Computed values

rhombohedral triniobium octabromide [R-3m, no. 166]; revPBE (remark: it relaxed far from the starting structure); volume of the conventional unit cell (hexagonal axes, Z = 6) 2411 Å³
Ga7N5P2 [I-4m2]; r2SCAN; volume of the conventional unit cell (Z = 2) 381.0 Å³
CaAgAsO4 [I-4]; MACE-MPA-0 (machine-learned potential); volume of the conventional unit cell (14 atoms) 266.1 Å³
trigonal Y5La4Ba [P-3m1, no. 164]; PBE; volume of the conventional unit cell (Z = 2) 719.6 Å³
rhombohedral aluminum carbide; revPBE; volume of the conventional unit cell (hexagonal axes, 21 atoms) 247.8 Å³
cubic molybdenum trioxide [Pm-3m, no. 221]; PBEsol; volume of the conventional unit cell (4 atoms) 54.44 Å³; volume per atom 13.61 Å³
orthorhombic Hg3Rb2Te4 [Ibam, no. 72]; r²SCAN+rVV10; volume of the conventional unit cell (36 atoms) 1313 Å³; volume per atom 36.47 Å³
cubic perovskite ZnAgF3; LDA; volume of the conventional unit cell (Z = 1) 59.19 Å³
galena (lead sulfide); PBEsol; volume of the conventional unit cell (8 atoms) 205.7 Å³
orthorhombic Re2MoB [Cmcm, no. 63]; r2SCAN; volume of the conventional unit cell 200.6 Å³; number of formula units Z 4
tetragonal Ru4Nb3Ti [P4/mmm, no. 123]; PBE; volume of the conventional unit cell 124.8 Å³; number of formula units Z 1
orthorhombic Ga2B3As3Sb2 [Imm2, no. 44]; HSE06; volume of the conventional unit cell (20 atoms) 377.2 Å³
PbCdSnTe4 [R3m]; SevenNet-l3i5 (machine-learned potential); volume of the conventional unit cell (hexagonal axes, 21 atoms) 680.1 Å³
orthorhombic cerium tritelluride [Cmcm, no. 63]; AM05; volume of the conventional unit cell 497.1 Å³; number of formula units Z 4
hexagonal Ga3CuSr2 [P-6m2, no. 187]; r2SCAN; volume of the conventional unit cell (6 atoms) 149.6 Å³
trigonal Ba3P6O6N8 [P-3, no. 147]; r²SCAN0; volume of the conventional unit cell 297.8 Å³; number of atoms in the cell 23; volume per atom 12.95 Å³
CdSnIBr3 [Cm]; rev-vdW-DF2; volume of the conventional unit cell 399.1 Å³; number of atoms in the cell 12
tetragonal InKSiS4 [I-4, no. 82]; r2SCAN; volume of the conventional unit cell (Z = 2) 405.6 Å³
Ba2TiSnO6 [P4mm]; rigid-ion Morse (force field) (remark: doubtful); volume of the conventional unit cell 134.1 Å³; number of formula units Z 1
magnesiochromite (magnesium chromite); PBE; volume of the conventional unit cell (Z = 8) 590.2 Å³
orthorhombic Al4Ru6MoCr [Amm2, no. 38]; OFR2; volume of the conventional unit cell (Z = 2) 320.4 Å³
LuInSe2 [R-3m]; rev-vdW-DF2; volume of the conventional unit cell (hexagonal axes, Z = 3) 326.5 Å³
MgNb2O6 [I41/amd]; HSE06; volume of the conventional unit cell 456.8 Å³; number of formula units Z 4
tetragonal Pt5Ni2Co2 [P4/mmm, no. 123]; r2SCAN; volume of the conventional unit cell (Z = 2) 243.9 Å³